cesium rubidium plutonium fluoride (Cs<sub>3</sub>Rb<sub>2</sub>PuF<sub>9</sub>) in P-3m1
functional: r2SCAN shifted to the HSE06 gap
refractive index at long wavelengths: 1.43
electronic permittivity: 2.05
refractive index at 589 nm: 1.44
birefringence at long wavelengths: 0.019
birefringence at 589 nm: 0.020
Abbe number: 83

cesium yttrium scandium sulfide (Cs<sub>3</sub>Y<sub>2</sub>ScS<sub>6</sub>) in C2/m
functional: r2SCAN+rVV10 shifted to the HSE06 gap
refractive index at long wavelengths: 2.21
electronic permittivity: 4.87
refractive index at 589 nm: 2.32
birefringence at long wavelengths: 0.057
birefringence at 589 nm: 0.075
Abbe number: 14

Rb<sub>2</sub>TcI<sub>2</sub>Br<sub>4</sub> in C2/m
functional: r2SCAN+rVV10 shifted to the HSE06 gap
refractive index at long wavelengths: 2.15
electronic permittivity: 4.60
refractive index at 589 nm: 2.40
birefringence at long wavelengths: 0.147
birefringence at 589 nm: 0.261
onset of direct absorption at 1 per μm: 2.54 eV

Ba2(OH)2BrCl in P3m1
functional: r2SCAN shifted to the HSE06 gap
refractive index at long wavelengths: 1.67
electronic permittivity: 2.80
refractive index at 589 nm: 1.70
birefringence at long wavelengths: 0.002
birefringence at 589 nm: 0.000
Abbe number: 43

thallium copper technetium chloride (TlCu<sub>2</sub>TcCl<sub>8</sub>) in P-1
functional: r2SCAN+rVV10 shifted to the HSE06 gap
refractive index at long wavelengths: 2.40
electronic permittivity: 5.74
refractive index at 589 nm: 2.38
birefringence at long wavelengths: 0.472
birefringence at 589 nm: 0.441
onset of direct absorption at 1 per μm: 0.98 eV

yttrium palladium bromide (Y<sub>7</sub>PdBr<sub>12</sub>) in R-3
functional: r2SCAN+rVV10 shifted to the HSE06 gap
refractive index at long wavelengths: 3.22
electronic permittivity: 10.4
refractive index at 589 nm: 1.83
birefringence at long wavelengths: 0.646
birefringence at 589 nm: 0.134
onset of direct absorption at 1 per μm: 0.61 eV

zircon-type ThSiO<sub>4</sub>
functional: r2SCAN shifted to the HSE06 gap
refractive index at long wavelengths: 1.81
electronic permittivity: 3.26
refractive index at 589 nm: 1.83
birefringence at long wavelengths: 0.052
birefringence at 589 nm: 0.054
Abbe number: 60
experimental value: refractive index 1.8 (thorite, at 589 nm, anisotropic crystal)

Ge<sub>4</sub>TeSe<sub>3</sub> in Pmn2<sub>1</sub>
functional: r2SCAN+rVV10 shifted to the HSE06 gap
refractive index at long wavelengths: 5.32
electronic permittivity: 28.3
refractive index at 589 nm: 5.05
birefringence at long wavelengths: 0.995
birefringence at 589 nm: 1.102
onset of direct absorption at 1 per μm: 0.99 eV

SnBrCl in Pnma
functional: r2SCAN+rVV10 shifted to the HSE06 gap
refractive index at long wavelengths: 2.31
electronic permittivity: 5.33
refractive index at 589 nm: 2.44
birefringence at long wavelengths: 0.147
birefringence at 589 nm: 0.176
Abbe number: 13

rubidium scandium gallium bromide (Rb<sub>2</sub>ScGaBr<sub>6</sub>) in R-3
functional: r2SCAN+rVV10 shifted to the HSE06 gap
refractive index at long wavelengths: 1.93
electronic permittivity: 3.73
refractive index at 589 nm: 2.02
birefringence at long wavelengths: 0.034
birefringence at 589 nm: 0.038
Abbe number: 14

anatase-type SnO<sub>2</sub>
functional: r2SCAN shifted to the HSE06 gap
refractive index at long wavelengths: 1.86
electronic permittivity: 3.46
refractive index at 589 nm: 1.90
birefringence at long wavelengths: 0.043
birefringence at 589 nm: 0.044
Abbe number: 33
experimental value: SnO2 (P42/mnm): refractive index 2 (mean index); SnO2 (cassiterite, P42/mnm): size of the birefringence 0.096 (at 589 nm, mean value, natural mineral); SnO2 (rutile, P42/mnm): electronic permittivity 4

C<sub>7</sub>H<sub>8</sub>O<sub>3</sub> in P-1
functional: r2SCAN+rVV10 shifted to the HSE06 gap
refractive index at long wavelengths: 1.75
electronic permittivity: 3.06
refractive index at 589 nm: 1.80
birefringence at long wavelengths: 0.446
birefringence at 589 nm: 0.523
Abbe number: 19

Ni<sub>3</sub>(PO<sub>4</sub>)<sub>2</sub> in P2<sub>1</sub>/c
functional: r2SCAN+U shifted to the HSE06 gap
refractive index at long wavelengths: 1.76
electronic permittivity: 3.10
refractive index at 589 nm: 1.78
birefringence at long wavelengths: 0.018
birefringence at 589 nm: 0.021
Abbe number: 47

FrMoF4 in P4/mbm
functional: r2SCAN+U shifted to the HSE06 gap
refractive index at long wavelengths: 1.63
electronic permittivity: 2.66
refractive index at 589 nm: 1.65
birefringence at long wavelengths: 0.012
birefringence at 589 nm: 0.011
Abbe number: 51

rubidium yttrium scandium oxide (Rb<sub>3</sub>Y<sub>2</sub>ScO<sub>6</sub>) in C2/m
functional: r2SCAN shifted to the HSE06 gap
refractive index at long wavelengths: 1.84
electronic permittivity: 3.40
refractive index at 589 nm: 1.87
birefringence at long wavelengths: 0.062
birefringence at 589 nm: 0.066
Abbe number: 41

bismuth tin sulfide (Bi<sub>2</sub>SnS<sub>4</sub>) in Pnma
functional: r2SCAN+rVV10 shifted to the HSE06 gap
refractive index at long wavelengths: 3.71
electronic permittivity: 13.8
refractive index at 589 nm: 4.97
birefringence at long wavelengths: 0.262
birefringence at 589 nm: 0.365
onset of direct absorption at 1 per μm: 1.47 eV